Computed values

crystal, space group, system, method, remark, result
C17H16N2, P-1, "S on N's site, site 2i at 0.17 0.87 0.19, in equilibrium with the phases into which the crystal would decompose", r2SCAN+rVV10 with HSE06 band edges, -, "E_f(q = 0, E_F = E_VBM) 0.76 eV; E_f(q = -1, E_F = E_VBM) 4.00 eV"
CuP2Se, Pbca, "I on Se's site, in the growth that favours it most", r2SCAN+rVV10 with HSE06 band edges, -, "E_f(q = +1, E_F = E_VBM) 1.07 eV; E_f(q = 0, E_F = E_VBM) 1.68 eV"
Ca3Ga2N4, C2/c, "interstitial hydrogen atom, in the growth that favours it most", r2SCAN with HSE06 band edges, -, "E_f(q = +1, E_F = E_VBM) -0.54 eV; E_f(q = -1, E_F = E_VBM) 3.42 eV"
CaIn2S4, Cccm, "In vacancy, in the growth that favours it most", r2SCAN with HSE06 band edges, -, "E_f(q = +3, E_F = E_VBM) -0.49 eV; E_f(q = +2, E_F = E_VBM) -0.20 eV; E_f(q = +1, E_F = E_VBM) 0.66 eV; E_f(q = 0, E_F = E_VBM) 2.62 eV; E_f(q = -1, E_F = E_VBM) 3.66 eV; E_f(q = -2, E_F = E_VBM) 5.18 eV"
SrThBr6, Pmma, "bromine vacancy, site 2f at 0.25 0.5 0.05, in the growth that favours it most", r2SCAN+rVV10 with HSE06 band edges, further charges may be stable, "E_f(q = +1, E_F = E_VBM) -2.67 eV; E_f(q = 0, E_F = E_VBM) 0.46 eV"
Hf3SnO8, P2, "tin vacancy, in the growth that favours it most", r2SCAN with HSE06 band edges, -, "E_f(q = +4, E_F = E_VBM) 3.24 eV; E_f(q = +3, E_F = E_VBM) 3.90 eV; E_f(q = +1, E_F = E_VBM) 6.13 eV; E_f(q = 0, E_F = E_VBM) 7.91 eV; E_f(q = -3, E_F = E_VBM) 13.25 eV; E_f(q = -4, E_F = E_VBM) 15.30 eV"
Cs4Mg3H10, Cmce, "zinc dopant on a magnesium site, site 4a at 0 0 0, in equilibrium with the phases into which the crystal would decompose", r2SCAN with HSE06 band edges, -, "E_f(q = +2, E_F = E_VBM) -2.31 eV; E_f(q = 0, E_F = E_VBM) 1.30 eV; E_f(q = -1, E_F = E_VBM) 5.81 eV; E_f(q = -2, E_F = E_VBM) 10.65 eV"
KCu4AsS4, P2_1, "barium dopant on a potassium site, in the growth that favours it most", r2SCAN with HSE06 band edges, further charges may be stable, "E_f(q = +1, E_F = E_VBM) -0.42 eV; E_f(q = 0, E_F = E_VBM) 1.32 eV; E_f(q = -1, E_F = E_VBM) 2.96 eV"
BaMg5Bi4, P-3m1, "magnesium vacancy, site 1b at 0 0 0.5, in the growth that favours it most", r2SCAN+rVV10 with HSE06 band edges, -, "E_f(q = 0, E_F = E_VBM) 1.23 eV; E_f(q = -1, E_F = E_VBM) 1.23 eV; E_f(q = -2, E_F = E_VBM) 1.26 eV"
stannite CuZn2InS4, -, "zinc antisite on the indium site, in the growth that favours it most", r2SCAN with HSE06 band edges, further charges may be stable, "E_f(q = 0, E_F = E_VBM) 0.79 eV; E_f(q = -1, E_F = E_VBM) 1.17 eV"
CoGeTe, Pbca, "I on Te's site, in the growth that favours it most", r2SCAN with HSE06 band edges, -, "E_f(q = +1, E_F = E_VBM) 1.20 eV; E_f(q = 0, E_F = E_VBM) 1.98 eV"
BaAs2O6, C2/c, "chromium dopant on an arsenic site, site 4e at 0 0.69 0.25, in the growth that favours it most", r2SCAN with HSE06 band edges, -, "E_f(q = +1, E_F = E_VBM) -1.08 eV; E_f(q = 0, E_F = E_VBM) 0.61 eV; E_f(q = -1, E_F = E_VBM) 3.85 eV; E_f(q = -2, E_F = E_VBM) 7.69 eV; E_f(q = -3, E_F = E_VBM) 12.41 eV"
Mo2SeS3, P3m1, "sulfur antisite on the selenium site, in the growth that favours it most", r2SCAN+rVV10 with HSE06 band edges, -, "E_f(q = 0, E_F = E_VBM) -0.07 eV"
3C-silicon carbide, -, "lanthanum dopant on a silicon site, in the growth that favours it most", r2SCAN with HSE06 band edges, -, "E_f(q = 0, E_F = E_VBM) 6.66 eV; E_f(q = -1, E_F = E_VBM) 8.19 eV"
K2Pb(OH)6 (potassium hexahydroxoplumbate(IV)), R-3, "antimony dopant on a lead site, in equilibrium with the phases into which the crystal would decompose", r2SCAN with HSE06 band edges, -, "E_f(q = +1, E_F = E_VBM) -2.73 eV; E_f(q = -1, E_F = E_VBM) 3.65 eV"
Ca5Bi3F, I4/mcm, "interstitial hydrogen atom, in the growth that favours it most", r2SCAN+rVV10 with HSE06 band edges, -, "E_f(q = 0, E_F = E_VBM) 0.79 eV; E_f(q = -1, E_F = E_VBM) 0.80 eV"
AlTaO4 (aluminum tantalate), C2/m, "oxygen vacancy, site 4i at 0.14 0 0.03, in the growth that favours it most", r2SCAN with HSE06 band edges, further charges may be stable, "E_f(q = +2, E_F = E_VBM) -5.31 eV; E_f(q = +1, E_F = E_VBM) -1.44 eV; E_f(q = 0, E_F = E_VBM) 2.76 eV; E_f(q = -1, E_F = E_VBM) 7.85 eV"
Sr2PO3N, Pnma, "interstitial oxygen, in the growth that favours it most", r2SCAN with HSE06 band edges, -, "E_f(q = 0, E_F = E_VBM) 3.60 eV; E_f(q = -1, E_F = E_VBM) 7.31 eV; E_f(q = -2, E_F = E_VBM) 9.57 eV"
h-boron nitride, -, "cadmium dopant on a boron site, in the growth that favours it most", r2SCAN+rVV10 with HSE06 band edges, further charges may be stable, "E_f(q = 0, E_F = E_VBM) 6.59 eV; E_f(q = -1, E_F = E_VBM) 9.62 eV"
NaVO2F2, P2_1, "magnesium dopant on a sodium site, in the growth that favours it most", r2SCAN with HSE06 band edges, further charges may be stable, "E_f(q = +1, E_F = E_VBM) -2.25 eV; E_f(q = 0, E_F = E_VBM) 0.43 eV"
IrPTe, Pbca, "oxygen dopant on a phosphorus site, in the growth that favours it most", r2SCAN with HSE06 band edges, -, "E_f(q = +1, E_F = E_VBM) 1.97 eV; E_f(q = 0, E_F = E_VBM) 3.01 eV; E_f(q = -1, E_F = E_VBM) 4.20 eV; E_f(q = -2, E_F = E_VBM) 6.01 eV; E_f(q = -3, E_F = E_VBM) 7.97 eV"
La3AgSiSe7, P6_3, "silver antisite on the lanthanum site, in the growth that favours it most", r2SCAN with HSE06 band edges, -, "E_f(q = +2, E_F = E_VBM) 1.93 eV; E_f(q = +1, E_F = E_VBM) 1.68 eV; E_f(q = 0, E_F = E_VBM) 1.60 eV; E_f(q = -1, E_F = E_VBM) 2.04 eV; E_f(q = -2, E_F = E_VBM) 3.00 eV"
SrLuCuS3, Cmcm, "lutetium antisite on the copper site, in the growth that favours it most", r2SCAN with HSE06 band edges, further charges may be stable, "E_f(q = +2, E_F = E_VBM) 0.91 eV; E_f(q = +1, E_F = E_VBM) 3.02 eV; E_f(q = 0, E_F = E_VBM) 5.25 eV"
Zn2SeS, P3m1, "Se on S's site, in the growth that favours it most", r2SCAN with HSE06 band edges, -, "E_f(q = 0, E_F = E_VBM) -0.01 eV"
beta-sodium borohydride, P4_2/nmc, "silicon dopant on a boron site, in equilibrium with the phases into which the crystal would decompose", r2SCAN with HSE06 band edges, -, "E_f(q = +1, E_F = E_VBM) -2.12 eV; E_f(q = 0, E_F = E_VBM) 3.03 eV; E_f(q = -1, E_F = E_VBM) 8.18 eV"
tetragonal double perovskite barium yttrium tantalate, -, "tantalum vacancy, in the growth that favours it most", r2SCAN with HSE06 band edges, further charges may be stable, "E_f(q = +3, E_F = E_VBM) 1.61 eV; E_f(q = +2, E_F = E_VBM) 3.41 eV; E_f(q = +1, E_F = E_VBM) 5.02 eV; E_f(q = 0, E_F = E_VBM) 6.77 eV; E_f(q = -1, E_F = E_VBM) 8.33 eV; E_f(q = -2, E_F = E_VBM) 10.75 eV"
InAlN2, Pna2_1, "manganese dopant on an indium site, in equilibrium with the phases into which the crystal would decompose", r2SCAN with HSE06 band edges, -, "E_f(q = +4, E_F = E_VBM) -0.24 eV; E_f(q = +1, E_F = E_VBM) -0.20 eV; E_f(q = -1, E_F = E_VBM) 3.25 eV"
YSc3Se6, P2_1/m, "interstitial selenium, in the growth that favours it most", r2SCAN with HSE06 band edges, further charges may be stable, "E_f(q = +2, E_F = E_VBM) 1.09 eV; E_f(q = +1, E_F = E_VBM) 1.48 eV; E_f(q = 0, E_F = E_VBM) 1.77 eV; E_f(q = -1, E_F = E_VBM) 2.86 eV; E_f(q = -2, E_F = E_VBM) 3.90 eV"
wurtz-stannite Ag2ZnSiS4, -, "zinc vacancy, in the growth that favours it most", r2SCAN with HSE06 band edges, -, "E_f(q = +2, E_F = E_VBM) 2.07 eV; E_f(q = -2, E_F = E_VBM) 2.75 eV"
La3Cu3Sb4, I-43d, "lanthanum vacancy, in the growth that favours it most", r2SCAN with HSE06 band edges, -, "E_f(q = 0, E_F = E_VBM) 2.72 eV; E_f(q = -1, E_F = E_VBM) 2.77 eV; E_f(q = -2, E_F = E_VBM) 2.93 eV; E_f(q = -3, E_F = E_VBM) 3.17 eV"
La3BO3N2, Pnma, "nitrogen vacancy, site 4c at 0.24 0.25 0.3, in the growth that favours it most", r2SCAN with HSE06 band edges, further charges may be stable, "E_f(q = +3, E_F = E_VBM) -3.46 eV; E_f(q = +2, E_F = E_VBM) -2.15 eV; E_f(q = +1, E_F = E_VBM) -0.72 eV"
AgInTeSe, Cc, "N on Se's site, in the growth that favours it most", r2SCAN+rVV10 with HSE06 band edges, -, "E_f(q = 0, E_F = E_VBM) 3.59 eV; E_f(q = -1, E_F = E_VBM) 3.64 eV"